Compound  Space group  System  Functional  Total (electronic + ionic) dielectric constant  observed
Li2ClI  I-42d  +1.5% biaxial strain in the (001) plane  PBEsol  5.2  -
Cd2TeS  P-4m2  -  r2SCAN and r2SCAN+rVV10  10.2  -
LiTbSe₂  R3̄m  -  r2SCAN  19.6  -
normal spinel MgAl₂O₄  -  +2.4% [111] uniaxial strain, lateral dimensions fixed  PBEsol  8.8  unstrained MgAl2O4 (spinel, Fd-3m): static permittivity 8.4 (single crystal, 100 Hz to 100 kHz)
ZnBeTe₂  Pmn2₁  -  r2SCAN and r2SCAN+rVV10  9.3  -
Ca₂MgSe₃  Immm  -  r2SCAN  23.7  -
AlTaO₄  Pnc2  -  r2SCAN  20.4  -
CsZr2(AsO4)3  R-3c  -  r2SCAN  10.4  -
GeSi₂O₆  C2/c  -  r2SCAN  4.5  -
CaCl2·2H2O  Pbcn  -  r2SCAN and r2SCAN+rVV10  5.9  -
ScTaIr₂Sb₂  Pmn2₁  -  r2SCAN  21.4  -
Ba₂Se₂S  Cmc2₁  -  r2SCAN  15.0  -
WMoSe₄  P3̄m1  -  r2SCAN and r2SCAN+rVV10  12.5  -
ZnInGaSe₂S₂  C2  -  r2SCAN  9.4  -
KHS₂O₇  P2₁/c  -  r2SCAN  5.0  -
MgZn₂Se₃  I4̄m2  -  PBEsol  9.2  -
ZrTi₂O₆  Cm  -  r2SCAN  34.2  -
Fe₂TeO₆  P4₂/mnm  -  r2SCAN+U and HSE06  16.7  -
Ga₂Sc₂AlN₅  R3m  under 9 GPa pressure  r2SCAN  36.8  -
BaSi₆N₈O  Imm2  (001) in-plane biaxial strain of -1.2%  r2SCAN  11.3  -
Au₃AsS₃  R3c  -  r2SCAN  9.3  -
GeSiS₃  P2₁/c  -  r2SCAN and r2SCAN+rVV10  10.8  -
wurtz-kesterite Li₂ZnSnS₄  -  -  r2SCAN  7.4  -
Ba₃Y₂O₆  I4/mmm  -  r2SCAN  46.6  -